First-principles data

* Cs$_{3}$Pb$_{2}$Br$_{4}$Cl$_{3}$ [Imm2]: r2SCAN+rVV10 shifted to the HSE06 gap real part of the refractive index for E ∥ a at 589 nm 1.96, index of refraction for b-polarized light (589 nm) 1.96, refractive index along the c axis at 589 nm 2.12
* Mo$_{4}$O$_{11}$ [P1]: r2SCAN+U shifted to the HSE06 gap n (λ = 589 nm, E at 13° to c) 1.68, n(589 nm) at 19° from the b axis 1.60, 589 nm refractive index along an indicatrix axis inclined at 11° to a 2.02
* ZnTiN$_{2}$ [I$\bar{4}$2d]: r2SCAN shifted to the HSE06 gap refractive index for 589 nm light polarised normal to the c axis 2.72, refractive index along the c axis at 589 nm 2.80
* C$_{2}$H$_{2}$F$_{5}$N$_{3}$S [P2$_{1}$/c]: r2SCAN+rVV10 shifted to the HSE06 gap 589 nm refractive index along an indicatrix axis inclined at 40° to a 1.56, index of refraction for b-polarized light (589 nm) 1.59, n (λ = 589 nm, E at 17° to c) 1.66
* RbSrTaO$_{4}$ [P2$_{1}$/m]: r2SCAN shifted to the HSE06 gap index of refraction for b-polarized light (589 nm) 1.66, refractive index at 589 nm approximately along c* 1.68, 589 nm refractive index along an indicatrix axis inclined at 3° to a 1.73
* LaBi$_{3}$Se$_{6}$ [P2$_{1}$/m]: r2SCAN+rVV10 shifted to the HSE06 gap n (λ = 589 nm, E at 42° to c) 4.23, index of refraction for b-polarized light (589 nm) 4.25, 589 nm refractive index along an indicatrix axis inclined at 23° to a 4.45
* C$_{5}$H$_{12}$F$_{5}$N$_{2}$P [Cc]: r2SCAN+rVV10 shifted to the HSE06 gap n (λ = 589 nm, E at 27° to c) 1.49, index of refraction for b-polarized light (589 nm) 1.59, 589 nm refractive index along an indicatrix axis inclined at 35° to a 1.65
* BaGdCuTe$_{3}$ [Cmcm]: r2SCAN+rVV10 shifted to the HSE06 gap real part of the refractive index for E ∥ a at 589 nm 3.30, index of refraction for b-polarized light (589 nm) 3.12, refractive index along the c axis at 589 nm 3.39
* K$_{2}$NaCaCl$_{5}$ [Cmc2$_{1}$]: r2SCAN+rVV10 shifted to the HSE06 gap real part of the refractive index for E ∥ a at 589 nm 1.62, index of refraction for b-polarized light (589 nm) 1.63, refractive index along the c axis at 589 nm 1.61
* BaZnCl$_{4}$ [Pnna]: r2SCAN+rVV10 shifted to the HSE06 gap real part of the refractive index for E ∥ a at 589 nm 1.76, index of refraction for b-polarized light (589 nm) 1.75, refractive index along the c axis at 589 nm 1.74
* Ba$_{2}$Ti$_{3}$Ta$_{4}$O$_{18}$ [P2$_{1}$/c]: r2SCAN shifted to the HSE06 gap RI (589 nm, ⊥ bc plane) 2.16, refractive index along the c axis at 589 nm 2.19, index of refraction for b-polarized light (589 nm) 2.22
* RbSn$_{3}$As$_{3}$ [Pnma]: r2SCAN+rVV10 shifted to the HSE06 gap real part of the refractive index for E ∥ a at 589 nm 3.90, index of refraction for b-polarized light (589 nm) 5.17, refractive index along the c axis at 589 nm 4.24
* SrCa$_{4}$Co$_{2}$N$_{4}$ [P4/ncc]: r2SCAN shifted to the HSE06 gap refractive index for 589 nm light polarised normal to the c axis 3.14, refractive index along the c axis at 589 nm 2.90
* Sr$_{2}$CaWO$_{6}$ [Pmmn]: r2SCAN shifted to the HSE06 gap real part of the refractive index for E ∥ a at 589 nm 2.05, index of refraction for b-polarized light (589 nm) 2.04, refractive index along the c axis at 589 nm 2.04
* Fe(BF$_{4}$)F [C2/c]: r2SCAN+U shifted to the HSE06 gap RI (589 nm, ⊥ bc plane) 1.38, index of refraction for b-polarized light (589 nm) 1.38, refractive index along the c axis at 589 nm 1.41
* SiP [C2/m]: r2SCAN+rVV10 shifted to the HSE06 gap 589 nm refractive index along an indicatrix axis inclined at 26° to a 3.17, n (λ = 589 nm, E at 43° to c) 3.33, index of refraction for b-polarized light (589 nm) 3.42
* MgVBr$_{4}$ [P2/m]: r2SCAN+U+rVV10 shifted to the HSE06 gap refractive index along the c axis at 589 nm 1.89, real part of the refractive index for E ∥ a at 589 nm 1.93, index of refraction for b-polarized light (589 nm) 1.94
* huntite-type TbAl$_{3}$(BO$_{3}$)$_{4}$: r2SCAN shifted to the HSE06 gap refractive index for 589 nm light polarised normal to the c axis 1.75, refractive index along the c axis at 589 nm 1.69
* RbNaTcCl6 [P-31c]: r2SCAN+rVV10 shifted to the HSE06 gap refractive index for 589 nm light polarised normal to the c axis 1.81, refractive index along the c axis at 589 nm 1.80
* K$_{3}$MoF$_{8}$ [C2/c]: r2SCAN+U shifted to the HSE06 gap index of refraction for b-polarized light (589 nm) 1.53, refractive index along the c axis at 589 nm 1.55, RI (589 nm, ⊥ bc plane) 1.56
* Ca5GeBr12 [C2/m]: r2SCAN+rVV10 shifted to the HSE06 gap RI (λ = 589 nm, ⊥ ab plane) 1.90, real part of the refractive index for E ∥ a at 589 nm 1.95, index of refraction for b-polarized light (589 nm) 1.95
* Ti$_{2}$NiPtGe$_{2}$ [Pm]: r2SCAN shifted to the HSE06 gap n (λ = 589 nm, E at 20° to c) 5.86, 589 nm refractive index along an indicatrix axis inclined at 11° to a 6.08, index of refraction for b-polarized light (589 nm) 6.06
* Cs$_{3}$BiCl$_{6}$ [C2/c]: r2SCAN shifted to the HSE06 gap with spin–orbit coupling n (λ = 589 nm, E at 10° to c) 1.86, index of refraction for b-polarized light (589 nm) 1.86, 589 nm refractive index along an indicatrix axis inclined at 20° to a 1.88 [experiment: refractive index 1.734 (at 589 nm, least principal value)]